DFT results

Calculations on AgSnY<sub>2</sub> in Fm-3m with GGA-PBEsol yield a cell volume of 387.9 Å³ and a number of atoms in the cell of 16.
Calculations on α-O<sub>4</sub>SiZn<sub>2</sub> with HSE yield a volume of the unit cell (hexagonal axes, 126 atoms) of 1579 Å³.
With GGA-PBE, we obtain for AuCsTe<sub>3</sub>U in Cmcm a unit-cell volume (Z = 4) of 884.6 Å³.
Calculations on O<sub>6</sub>Sr<sub>2</sub>TiZr in Amm2 with MACE-MPA-0 (machine-learned potential) yield a conventional cell volume (20 atoms) of 276.3 Å³.
Calculations on B<sub>12</sub>Hf in Fm-3m with TM yield a volume of the unit cell (Z = 4) of 394.1 Å³ and a volume per atom of 7.579 Å³.
With PET-OMat-S (machine-learned potential), we obtain for PtTi in P4/mmm a cell volume V of 31.78 Å³, a number of atoms in the cell of 2 and a volume per atom of 15.89 Å³.
With AM05, we obtain for CHf<sub>3</sub>N<sub>2</sub>Nb in I4mm a unit cell volume of 181.0 Å³ and a number of atoms in the cell of 14.
Calculations on LiNaNbO<sub>6</sub>Ta in R3 with GGA-PBE yield a conventional cell volume (hexagonal axes) of 350.5 Å³ and a number of formula units Z of 3.
With r²SCAN, we obtain for La2CSe in P63/mmc a volume of the unit cell of 200.6 Å³ and a number of atoms in the cell of 8.
Calculations on Co<sub>3</sub>P in P4/nmm with r²SCAN yield a volume of the conventional unit cell of 707.8 Å³ and a number of formula units Z of 16.
With r²SCAN, we obtain for TaNb3N4 in Cmm2 a unit-cell volume (16 atoms) of 173.4 Å³.
With r²SCAN, we obtain for C<sub>2</sub>TaZr<sub>2</sub> in P3m1 a unit cell volume (5 atoms) of 73.10 Å³ and a volume per atom of 14.62 Å³.
With GGA-PBEsol, we obtain for LiNbO3-type FeInO<sub>3</sub> (remark: not the ground state; doubtful) a conventional cell volume (hexagonal axes, Z = 6) of 320.1 Å³.
Calculations on NiSn<sub>6</sub>Y<sub>2</sub> in Amm2 with r²SCAN yield a unit-cell volume of 444.4 Å³ and a number of formula units Z of 2.
With GGA-PBEsol, we obtain for O<sub>4</sub>TaTi in P-42<sub>1</sub>m a cell volume of 134.1 Å³, a number of atoms in the cell of 12 and a volume per atom of 11.17 Å³.
Calculations on CaF<sub>5</sub>La in I4<sub>1</sub>md with r²SCAN yield a unit cell volume of 363.2 Å³ and a number of atoms in the cell of 28.
With GGA-PBEsol, we obtain for Co<sub>5</sub>Fe<sub>6</sub>Ni in P-3m1 a cell volume V (Z = 1) of 132.0 Å³.
With GGA-PBEsol, we obtain for Li4Hf2Se5S in Pm a unit cell volume (12 atoms) of 234.9 Å³.
With r²SCAN+D3(BJ), we obtain for Cl<sub>2</sub>GeP<sub>2</sub>Si in Pmm2 a conventional cell volume of 141.6 Å³, a number of formula units Z of 1 and a volume per atom of 23.59 Å³.
Calculations on AuIr<sub>2</sub>LuMg<sub>3</sub>Y<sub>2</sub> in Amm2 with GGA-PBEsol yield a conventional cell volume of 365.3 Å³, a number of formula units Z of 2 and a volume per atom of 20.29 Å³.
With r²SCANh, we obtain for Ca<sub>4</sub>O<sub>12</sub>PbZr<sub>3</sub> in Im-3m a conventional cell volume of 558.8 Å³, a number of atoms in the cell of 40 and a volume per atom of 13.97 Å³.
Calculations on C<sub>7</sub>Nb<sub>4</sub>Ta<sub>3</sub> in P6<sub>3</sub>/m with r²SCAN yield a volume of the unit cell of 625.0 Å³ and a number of atoms in the cell of 56.
With MS-B86bl, we obtain for NbAgCu4 in F-43m a volume of the unit cell of 317.2 Å³ and a number of atoms in the cell of 24.
With PET-MAD-S 1.6 (machine-learned potential), we obtain for Ba<sub>4</sub>ClSbTe<sub>2</sub> in I4/mmm a unit cell volume (Z = 2) of 677.9 Å³.
With r²SCAN, we obtain for CuLiNi<sub>2</sub>Sc<sub>2</sub>Sn<sub>2</sub> in R3m a volume of the conventional unit cell (hexagonal axes) of 373.2 Å³ and a number of atoms in the cell of 24.
Calculations on TiSi2O6 in C222 with GGA-PBEsol yield a conventional cell volume of 283.4 Å³ and a number of atoms in the cell of 18.
Calculations on Al<sub>5</sub>InSb<sub>6</sub> in P3m1 with PET-OMat-S (machine-learned potential) yield a volume of the unit cell (12 atoms) of 374.9 Å³ and a volume per atom of 31.24 Å³.
With GGA-PBEsol, we obtain for Cu<sub>3</sub>PS<sub>4</sub> in I-42m a cell volume (Z = 2) of 268.9 Å³.
With r²SCAN+rVV10, we obtain for PbBrCl3 in C2/m a cell volume of 574.6 Å³ and a number of formula units Z of 4.
Calculations on In4Al3P5As2 in R3m with GGA-PBEsol yield a volume of the unit cell (hexagonal axes) of 1004 Å³, a number of atoms in the cell of 42 and a volume per atom of 23.91 Å³.
With GFN1-xTB (tight binding), we obtain for As<sub>3</sub>Ga<sub>4</sub>Sb in P-43m a unit cell volume of 202.8 Å³, a number of formula units Z of 1 and a volume per atom of 25.35 Å³.
With GGA-PBE, we obtain for NbTe<sub>4</sub> in P4/mcc a unit cell volume of 301.6 Å³ and a number of formula units Z of 2.